delafossite AgScO2 (R-3m), Sc vacancy, in equilibrium with the phases into which the crystal would decompose / r2SCAN with HSE06 band edges (remark: further charges may be stable) / defect formation energy with E$_{F}$ halfway between the VBM and CBM: 1.95 eV
black P (Cmce), interstitial P, in the growth that favours it most / r2SCAN+rVV10 with HSE06 band edges (remark: further charges may be stable) / defect formation energy with E$_{F}$ halfway between the VBM and CBM: 2.06 eV